Computed values

| Formula | Space group | System | Method | Remark | Result |
|---|---|---|---|---|---|
| α-O$_5$V$_2$ | - | sheared by +4.5% between the [001] and [010] axes | r2SCAN | - | electron band mass 2.77 mₑ |
| SiZr$_6$ | I4/mmm | - | r2SCAN | - | volume 23.0 A^3/atom |
| AsBCrO | Pmc2$_1$ | - | r2SCAN | - | single-crystal elastic constant C11 387 GPa; single-crystal elastic constant C12 72.5 GPa; single-crystal elastic constant C13 38.2 GPa; single-crystal elastic constant C22 202 GPa; single-crystal elastic constant C23 86.8 GPa; single-crystal elastic constant C33 173 GPa |
| Cs$_2$O$_{12}$TeW$_3$ | P6$_3$ | - | PBE+U | - | isotropic shear modulus 24.5 GPa; effective isotropic Young modulus Y 62.5 GPa; ν$_{iso}$ 0.278; elastic stiffness constant C$_{11}$ 150 GPa; elastic stiffness constant C$_{12}$ 57.5 GPa; elastic stiffness constant C$_{13}$ 21.4 GPa |
| Cl$_5$CsSrTl$_2$ | Immm | - | r2SCAN+rVV10 | - | ΔE$_{hull}$ 86 meV atom⁻¹; crystal binding energy relative to isolated atoms 3.51 eV per atom; mass density 4.19 g/cm^3; ΔH$_f$ (incl. SOC) -1.920 eV per atom |
| pyrochlore Lu$_2$O$_7$Ti$_2$ | - | under biaxial strain of +1% in the (001) plane | r2SCAN | - | lowest q = 0 optical phonon frequency ν$_{opt}$ (minus sign if imaginary) -34.93 1/cm; average electronic part of the relative permittivity 5.480; isotropically averaged refractive index n(λ → ∞) 2.341; linear birefringence (e-ray index minus o-ray index) -0.015 |
| NiCu3 | P63/mmc | - | r2SCAN | - | interband imaginary permittivity ε″ at 0.5 eV 20; interband imaginary permittivity ε″ at 0.75 eV 33; interband imaginary permittivity ε″ at 1 eV 34; interband imaginary permittivity ε″ at 1.25 eV 29; interband imaginary permittivity ε″ at 1.5 eV 25; interband imaginary permittivity ε″ at 2 eV 19 |
| Ag$_6$In$_2$Mg | P4$_2$/mnm | - | r2SCAN | - | interband imaginary permittivity ε″ at 0.5 eV 82; interband imaginary permittivity ε″ at 0.75 eV 33; interband imaginary permittivity ε″ at 1 eV 18; interband imaginary permittivity ε″ at 1.25 eV 15; interband imaginary permittivity ε″ at 1.5 eV 14; interband imaginary permittivity ε″ at 2 eV 14 |
| AlNOZn | Pmc2$_1$ | - | r2SCAN | - | dE_g/dT at room temperature -0.47 meV/K; zero-point renormalisation (ZPR) of E$_g$ -321 meV; E$_g$(300 K) − E$_g$(static lattice) -396 meV; thermal shift of the energy gap on going from 0 to 300 K -75 meV; mean ε$_∞$ 4.20 |
| Bi$_2$Pd$_9$Sc | P4/mmm | - | r2SCAN | - | mean Sc Bader volume 10.0 Å^3; mean Pd Bader volume 17.0 Å^3; mean Bi Bader volume 18.7 Å^3 |
| IrRh$_6$Zn | P4/mmm | - | r2SCAN | - | unit-cell parameter a 3.801 angstrom; lattice parameter c 7.615 angstrom |
| AsNaTe$_2$Zr$_2$ | R$\bar{3}$m | - | PBEsol + spin-orbit coupling | - | (1/ρ)(dρ/dT) at room temperature 0.35 % per K; specific electrical resistance at 77 K 16 micro-ohm cm; 300 K resistivity of a 8 nm line along the most conductive of the three axes 79 micro-ohm cm; current-weighted carrier mean free path ℓ (300 K) 4.3 nm; Drude lifetime τ$_D$ at room temperature 7.3 fs; electronic thermal conductivity from the Wiedemann–Franz law at room temperature 8.9 W/(m K) |
| a-(Al$_2$O$_3$)$_{0.439}$(ZrO$_2$)$_{0.561}$ | - | - | r2SCAN with HSE06's shift | a learned potential made the glass | theoretical Tauc-plot optical bandgap 5.426 eV; refractive index at 633 nm 1.913 |
| Ca$_2$O$_5$Sc$_2$ | C2/m | - | rigid-ion Morse (force field) | without LO-TO splitting | highest optical phonon frequency at Γ 780 1/cm |
| RhSc$_3$Si$_3$ | C2/m | - | r2SCAN | - | electric field gradient (EFG) V$_{zz}$ at rhodium nuclei 4.03 ×10²¹ V/m²; Rh-site field-gradient asymmetry parameter 0.77 |
| KPt$_2$S$_3$ | R$\bar{3}$m | phosphorus-on-sulfur substitution, in the growth regime where the defect forms most readily | r2SCAN with HSE06 band edges | - | defect formation energy with E$_F$ halfway between the VBM and CBM 1.24 eV |